Experiment gives V3Rh (Cr3Si type (A15), Pm-3n, 8 atoms per cell) a volume of the conventional unit cell of 109.6 Å³. Experiment gives Am(OH)3 (hexagonal, P63/m, 14 atoms per cell) a volume of the conventional unit cell of 133.9 Å³.